Crystal  Space group  Method  Remark  Magnetic moment per formula unit [μB]
Co6ZnGaPb4  P6/mmm  DFT-LDA  doubtful; another spin order may be lower  3.44
beryllium indium sulfide BeIn$_2$S$_4$  Pnma  r²SCAN  -  0.00
NiN$_6$H$_{12}$O$_4$  C2/m  DFT-LDA  -  2.00
Ni$_6$CuCa$_2$LiO$_{16}$  P1  r2SCAN+U  the magnetic order is undecided  1.00
zinc-blende manganese sulfide  -  SCAN  in its own antiferromagnetic order  0.00
lanthanum gallium phosphide La$_4$Ga$_2$P  C2/m  r²SCAN  -  1.45
PdBi  Cm  r²SCAN  -  0.00
rock-salt LiCl  Fm-3m  r2SCAN0  -  0.00